Computed values

[PBEsol] Cd3Zn3S4Se2 (P3m1): Debye temperature ΘD from the average sound velocity = 248.7 K
[PBEsol] WCo2Cu (I4/mmm): Debye temperature ΘD from the average sound velocity = 443.6 K
[r²SCAN] Hf3Sc2In3 (Immm): Debye temperature ΘD from the average sound velocity = 281.4 K
[PET-MAD-S 1.6 (machine-learned potential)] GaIn4P2As3 (Imm2): Debye temperature ΘD from the average sound velocity = 269.5 K
[rVV10] MgCdZn2O4 (Pmm2): Debye temperature ΘD from the average sound velocity = 360.9 K
[PBEsol] Cd2HgSSe2 (Cmc21): Debye temperature ΘD from the average sound velocity = 174.2 K
[MACE-MPA-0 (machine-learned potential)] PbCu2O3 (Pmmn) (remark: doubtful: it relaxed to a cell whose proportions differ from the given one's by over 8%): Debye temperature ΘD from the average sound velocity = 228.6 K
[HSE06] Ti3SiGe (Cmcm): Debye temperature ΘD from the average sound velocity = 464.7 K